Simulation summary

Au [Fm-3m] by PBEsol -> unit-cell volume (4 atoms) 67.99 Å³